Task: estimate the r2SCAN result for NiAs-type molybdenum mononitride (space group P6$_3$/mmc).
Answer: mass per unit volume 9.17 g/cm³, atomization energy per atom 5.69 eV atom⁻¹ and density of states at the Fermi energy 0.45 per eV per atom
Experimentally, MoN (phase not stated) has a density of 9180 kg/m³.

Q: What does r2SCAN+rVV10 give for amorphous S-As-Sb (24 at.% As and 7 at.% Sb, balance S) (remark: a learned potential made the glass)?
A: The dens. is 3.01 g/cm³.

Task: estimate the r2SCAN result for Cd2GeS4 (space group I-4).
Answer: mass per unit volume 4.22 g/cm³, ΔE vs. competing phases 13 meV/atom and atomization energy per atom 3.16 eV atom⁻¹

Task: estimate the r2SCAN+D3(BJ) result for orthorhombic iodine (space group Cmce).
Answer: mass per unit volume 5.064 g/cm³, average nearest-neighbor distance 2.772 Å, lattice parameter a 7.452 Å, b-axis length 4.555 Å, lattice parameter c 9.808 Å and mean distance between the I site and its first-shell neighbors 2.772 Å
As measured, I (Cmce) has a density of 4.94 g/cm³ (293 K, given as specific gravity) and a = 4.79 Å (oC8, on the paper's own axes).

Q: What does r2SCAN+rVV10 give for CsAsTe (space group P-42$_1$c)?
A: The mass per unit volume is 4.19 g/cm³, the ΔE vs. competing phases is 49 meV/atom and the atomization energy per atom is 2.81 eV atom⁻¹.

Task: estimate the r2SCAN+rVV10 result for Cu3Si2Bi3 (space group P1).
Answer: mass per unit volume 8.33 g/cm³, ΔE vs. competing phases 74 meV/atom, atomization energy per atom 3.68 eV atom⁻¹ and density of states at the Fermi energy 0.19 per eV per atom

Task: estimate the r2SCAN result for scandium aluminate perovskite.
Answer: mass per unit volume 4.29 g/cm³, ΔE vs. competing phases 15 meV/atom and atomization energy per atom 6.80 eV atom⁻¹
Experimentally, it has a density of 4.28 g/cm³ (perovskite).

Task: estimate the r2SCAN result for RbSc3In3(NO2)F20 (space group P-1).
Answer: mass per unit volume 3.56 g/cm³ and atomization energy per atom 4.70 eV atom⁻¹